Calculated properties

At the HSE06 level, AlK₂RbAs₂ in Ibam, orthorhombic shows a theoretical energy band gap of 1.11 eV. According to r²SCAN, YbB₆ in Pm3̄m, cubic has a K_0 of 161 GPa. In experiments on YbB6 (Pm-3m), the bulk modulus is 166 GPa (single crystal, 200 K, ultrasonic).